Computed values

formula, symmetry, functional, cell volume [Å³], number of formula units Z
orthorhombic InNbO4, P2_12_12, PBEsol, 145.1, 2